{"formula": "Mg3HfCu8", "sg": "#156", "xc": "r²SCAN", "DOS at EF with SOC [per eV per atom]": 0.50, "binding energy per atom relative to free atoms (SOC included) [eV/atom]": 3.66}
{"formula": "zinc-blende InP", "sg": "F-43m", "case": "C on P's site next to Zn on In's site", "xc": "HSE06", "remark": "C_P–Zn_In(+2) can rearrange into a lower defect; the host may rearrange around C_P–Zn_In(+2)", "M_tot (q = +2) [Bohr magnetons]": 0}